DFT results

When AlAs0.75Sb0.25/Al0.9375Ga0.0625As0.5Sb0.5 on GaAs0.5Sb0.5(001) is calculated with HSE06 + SOC, the conduction band offset ΔEc (positive if lower in the first layer) is 0.243 eV, the valence band offset ΔEv (positive if lower in the second layer) is -0.182 eV, the computed band gap Eg of the first layer is 1.51 eV and the computed band gap Eg of the second layer is 1.57 eV.

We ran HSE06 + SOC on the AlSb–InₓAl₁₋ₓSb (x = 0.1875) heterointerface, coherently strained to (001)-oriented AlSb and found that its conduction band offset ΔEc (positive if lower in the first layer) is -0.00171 eV, its valence band offset ΔEv (positive if lower in the second layer) is -0.145 eV, its computed band gap Eg of the first layer is 1.54 eV and its computed band gap Eg of the second layer is 1.40 eV.

We ran HSE06 + SOC on Mg0.0625Cd0.0625Zn0.875O/ZnO on ZnO(0001) and found that its conduction band offset ΔEc (positive if lower in the first layer) is 0.064 eV, its computed band gap Eg of the first layer is 2.428 eV and its computed band gap Eg of the second layer is 2.472 eV.

When the In₀.₅₆₂₅Al₀.₄₃₇₅As₀.₃₇₅P₀.₆₂₅–In₀.₃₇₅Al₀.₆₂₅As₀.₂₅P₀.₇₅ heterointerface, coherently strained to (001)-oriented GaAs is calculated with HSE06 + SOC, the conduction band offset ΔEc (positive if lower in the first layer) is -0.101 eV, the valence band offset ΔEv (positive if lower in the second layer) is 0.235 eV, the computed band gap Eg of the first layer is 1.946 eV and the computed band gap Eg of the second layer is 2.080 eV.